DFT results

Q: What does r2SCAN+rVV10 with HSE06 band edges give for an antimony antisite on the nitrogen site in Ba3Sr3Sb2N2 in P6_3/mmc, No. 194 (remark: further charges may be stable)?
A: The (0/2+) CTL above the VBM is 0.29 eV and the (0/2+) CTL below the CBM is 1.05 eV.

Task: estimate the r2SCAN+rVV10 result for Cs2KPaSe4 in P2/m.
Answer: ΔEf -1.58 eV/atom

Q: What does DFT-PBEsol give for MgCd2ZnTe4 in Pmm2?
A: The incompressibility is 42 GPa.

Task: estimate the r2SCAN+U result for LuVF6 in C2/m.
Answer: m*_DOS (electrons) 3.8 m₀, effective density of states in the conduction band at 300 K 1.9e+20 cm⁻³, spacing of the two lowest conduction bands in the spin channel of the CBM 2.09 eV, energy of the opposite-spin conduction band minimum above the CBM 1.24 eV, hole effective mass 18 m₀ and mh* (DOS) 11 m₀

Q: What does SevenNet-0 (machine-learned potential) give for Al2SnTe in I-42d, No. 122?
A: The incompressibility is 40 GPa.

Q: What does DFT-r2SCAN give for YMg4Zn2 in P42/mnm?
A: The mean net atomic charge of Y from Bader analysis is 1.58 e, the mean net atomic charge of Mg from Bader analysis is 1.27 e and the mean net atomic charge of Zn from Bader analysis is -3.17 e.

Q: What does DFT-r2SCAN give for La5Co19 in R-3m, No. 166?
A: The mean net atomic charge of La from Bader analysis is 1.29 e and the mean net atomic charge of Co from Bader analysis is -0.34 e.

Q: What does r2SCAN+rVV10 with HSE06 band edges give for 1L-WSi2N4 in contact with Fe(100) (remark: this method failed a lab check: a barrier's change between two contacts, against spectra)?
A: The Schottky barrier to the conduction band is 0.211 eV and the Schottky barrier to the valence band is 2.484 eV.

Q: What does r2SCAN+U and HSE06 give for TaV2O6 in P1, No. 1?
A: The electronic part of the relative permittivity (εel) is 5.08, the ionic permittivity is 11.4, the n is 2.25, the birefringence is 0.165, the reflectivity below the band gap is 0.149 and the electronic dipole polarizability is 14.1 Å³ per formula unit.

Q: What does DFT-r2SCAN give for Mn4Pt15Ga in P4/mmm, No. 123?
A: The average atomic basin volume of manganese from Bader analysis is 9.5 Å³, the average atomic basin volume of platinum from Bader analysis is 16.7 Å³ and the average atomic basin volume of gallium from Bader analysis is 10.2 Å³.

Q: What does DFT-r2SCAN give for a (110) slab of Th2Au in I4/mcm, No. 140 (terminated by 2 Th, with Th beneath and, on the other side, Th-terminated, with 2 Au beneath)?
A: The surface energy averaged over both terminations is 1.35 J m⁻² and the mean tensile surface stress averaged over in-plane directions is 1.1 N/m.

Task: estimate the DFT-r2SCAN result for Y5Co2Au2 in P-1.
Answer: total magnetic moment per atom 0.00 μB/atom